Computed values

compound & symmetry & system & functional & Sommerfeld parameter γ [mJ/(mol K²)] \\
\hline
PtPdNi4 & F-43m & on the lattice of MnPdNi4 & PBEsol+DMFT & 126.36 \\
Sr2NiPt3SiGe3 & P-4m2 & - & PBEsol+DMFT & 13.17 \\
Ti2RhC & R-3m, #166 & (11-20) facet, 4.4 Å slab & PBEsol+DMFT & 12.460 \\
SrZrCo2 & P4/mmm & on the lattice of CaZrCo2 & PBEsol+DMFT & 13.412 \\
Ni2W2Si3Ge & P4mm, #99 & shear strain of +1.5% between the [100] and [001] directions & PBEsol+DMFT & 14.488 \\
ZrVS3Se & Pm, #6 & uniaxial ε_[010] = +1.5%, ε_⊥ = 0 & PBEsol+DMFT & 34.122 \\
V2Mo2SeTe7 & P3m1, #156 & - & PBEsol+DMFT & 39.55 \\
CaNiSi2 & P63/mmc & -1% uniaxial strain along [0001] & PBEsol+DMFT & 2.812 \\
Hf2Pd3PtAu2 & C222, #21 & - & PBEsol+DMFT & 5.488 \\
CaNi2LiZn2 & P-3m1 & - & PBEsol+DMFT & 7.422 \\
YFeGe & P4/nmm, #129 & - & PBEsol+DMFT & 10.023 \\
La2Ni2GaAs & P-6m2, #187 & - & PBEsol+DMFT & 13.116 \\
InTiO2 & C2/m, #12 & - & PBEsol+DMFT & 18.808 \\
TiPtTe4 & P-3m1, #164 & - & PBEsol+DMFT & 7.548 \\
Ti3MoCo2 & - & (101) thin film, thickness ≈ 9 Å, indexed as {310} in the underlying cubic cell, Ru substituted for the outermost Co & PBEsol+DMFT & 23.160 \\
Ir2NiCuAl4 & Cmmm, #65 & - & PBEsol+DMFT & 4.928 \\